Simulation summary

With EAM (force field), we obtain for monoclinic Ni2 Pd1 (#15) a volume of the conventional unit cell (12 atoms) of 148.9 Å³. With DFT-LDA, we obtain for trigonal Al3 N2 Sb1 (#156) a unit cell volume of 88.98 Å³ and a number of atoms in the cell of 6. With PET-MAD-S 1.6 (machine-learned potential), we obtain for orthorhombic Al2 Ga1 Ir2 Pd1 Ta3 (#38) a unit cell volume of 279.5 Å³ and a number of formula units Z of 2. Calculations on SrPdIn (Pnma) with SevenNet-l3i5 (machine-learned potential) yield a unit cell volume of 308.3 Å³ and a number of formula units Z of 4. With DFT (PBEsol), we obtain for tetragonal Co4 Fe1 Ge3 (#123) a unit cell volume (8 atoms) of 93.52 Å³ and a volume per atom of 11.69 Å³. Calculations on Y2AgSi (Amm2) with MACE-MPA-0 (machine-learned potential) yield a volume of the conventional unit cell of 190.9 Å³ and a number of formula units Z of 2. With r2SCAN meta-GGA, we obtain for tetragonal Ni5 Pt4 (#139) a volume of the conventional unit cell (18 atoms) of 231.5 Å³. With PET-OMat-S (machine-learned potential), we obtain for tetragonal Ag1 Ge2 Y2 (#127) a unit cell volume of 219.1 Å³ and a number of formula units Z of 2. With r2SCAN meta-GGA, we obtain for rhombohedral barium carbodiimide (BaCN2) (#166) a unit cell volume (hexagonal axes) of 245.3 Å³ and a number of atoms in the cell of 12. Calculations on NiZnAs (F-43m) with PET-OMat-S (machine-learned potential) yield a unit-cell volume of 183.4 Å³, a number of atoms in the cell of 12 and a volume per atom of 15.28 Å³. Calculations on tetragonal La1 Ni2 Sn2 (#139) with MACE-MPA-0 (machine-learned potential) yield a cell volume V of 212.7 Å³ and a number of atoms in the cell of 10. With r2SCAN meta-GGA, we obtain for HgZn3O4 (Pmn21) a volume of the conventional unit cell of 208.8 Å³, a number of formula units Z of 2 and a volume per atom of 13.05 Å³. With r2SCAN meta-GGA, we obtain for fct CoPt a unit cell volume of 26.70 Å³ and a number of atoms in the cell of 2. With PET-OMat-S (machine-learned potential), we obtain for monoclinic Hf1 N8 Nb7 (#10) a cell volume of 178.7 Å³ and a number of atoms in the cell of 16. With DFT (PBEsol), we obtain for tetragonal Ba1 F1 Na1 Se1 (#129) a cell volume V of 188.5 Å³ and a number of atoms in the cell of 8. With PBE+D3(BJ), we obtain for rhombohedral Sb1 Sc1 Se2 Te1 (#160) a conventional cell volume (hexagonal axes) of 790.3 Å³ and a number of formula units Z of 6. Calculations on fluorite CdF2 (Fm-3m) with r2SCAN meta-GGA yield a volume of the conventional unit cell of 156.5 Å³ and a number of atoms in the cell of 12. With r2SCAN+rVV10, we obtain for monoclinic Br1 Cu1 H6 N2 (#15) a conventional cell volume (Z = 4) of 434.4 Å³ and a volume per atom of 10.86 Å³. Calculations on cubic rubidium tantalate with vdW-DF3-opt1 yield a cell volume V (Z = 1) of 65.58 Å³. With DFT (PBEsol), we obtain for Y3Ga2AlN6 (Cm) a conventional cell volume of 339.1 Å³, a number of formula units Z of 2 and a volume per atom of 14.13 Å³. Calculations on cubic Ag1 Zn1 (#227) with DFT (PBEsol) yield a volume of the conventional unit cell (Z = 16) of 492.6 Å³. Calculations on HfSeS (Cm) with PBE+D3(BJ) yield a conventional cell volume (Z = 6) of 413.8 Å³. Calculations on tetragonal B4 Co1 Fe3 Y4 (#111) with DFT (PBEsol) yield a volume of the conventional unit cell of 187.8 Å³, a number of formula units Z of 1 and a volume per atom of 15.65 Å³. With PET-OMat-S (machine-learned potential), we obtain for RuCoNi2Si8 (Cm) a unit cell volume (24 atoms) of 327.8 Å³. With r2SCAN meta-GGA, we obtain for Yb2Sb4O8BrCl (I4/mmm) a unit-cell volume of 495.5 Å³ and a number of formula units Z of 2. With PET-OMat-S (machine-learned potential), we obtain for rhombohedral Mg6 O7 Zn1 (#166) a volume of the unit cell (hexagonal axes, 42 atoms) of 408.4 Å³ and a volume per atom of 9.724 Å³. With rev-vdW-DF2, we obtain for tetragonal titanium(II) telluride (TiTe) (#109) a volume of the conventional unit cell of 168.1 Å³ and a number of formula units Z of 4. Calculations on D022 titanium trialuminide with DFT-LDA yield a conventional cell volume of 121.0 Å³ and a number of atoms in the cell of 8. Calculations on orthorhombic Ba2 Ca1 Sr1 (#65) with DFT-LDA yield a unit cell volume of 384.1 Å³ and a number of formula units Z of 2. With r2SCAN meta-GGA, we obtain for tetragonal Ac1 O8 Tl1 W2 (#82) a cell volume V (Z = 10) of 1961 Å³. Calculations on tetragonal O4 Sn3 Zn1 (#99) with rev-vdW-DF2 yield a cell volume of 141.4 Å³ and a number of formula units Z of 1. With PBE+U, we obtain for orthorhombic barium metatitanate a cell volume of 134.3 Å³ and a number of formula units Z of 2.